DFT results

- VFeNiRu (Pmmm): r²SCAN imaginary part of the interband dielectric function at 0.5 eV 55, imaginary part of the interband dielectric function at 0.75 eV 41, imaginary part of the interband dielectric function at 1 eV 35, imaginary part of the interband dielectric function at 1.25 eV 33, imaginary part of the interband dielectric function at 1.5 eV 41, imaginary part of the interband dielectric function at 2 eV 47
- TiTe2/1L-Bi2Te3 junction: r2SCAN+rVV10 unrelaxed work of separation W_sep 0.250 J m⁻², sheet-to-surface distance 3.61 Å, WF of the contact 5.031 eV, change in E_vac after adding the 2D layer -0.098 eV
- LaCu2Sn2 (I4/mmm): r²SCAN R(450 nm) 51 %, R(550 nm) 51 %, R(633 nm) 49 %, R(650 nm) 50 %
- ErAgTe2 (P-421m), calculated at 300 K: r2SCAN+rVV10 single-grain lattice thermal conductivity κ_l (a axis, 100 nm grain) 0.96 W/(m K), lattice thermal conductivity along the b axis within a single 100 nm grain 0.96 W/(m K), phonon thermal conductivity in the c direction inside one 100 nm grain 0.71 W/(m K)